DFT results

| crystal | symmetry | case | method | result |
|---|---|---|---|---|
| Pb2MgS2Se | P-3m1 | on the lattice of Pb2CdS2Se | HSE06 | theoretical minimum direct band gap 1.310 eV |
| monoclinic Na₂CoGeO₄ | No. 7 | - | r2SCAN+U | average Bader volume of Na 8.8 Å^3; average Bader volume of Co 12.0 Å^3; average Bader volume of Ge 8.2 Å^3; average Bader volume of O 17.3 Å^3 |